DFT results

| Formula | Symmetry | System | Method | Longest S–X distance (X = first-shell neighbor) [Å] | Strain averaged over the two transverse directions [%] |
|---|---|---|---|---|---|
| monoclinic Cu₂V₂Se₃S₃ | Pm, No. 6 | uniaxial strain ε = -1.5% along [001] | r²SCAN+D3(BJ) | 2.393 | 0.503 |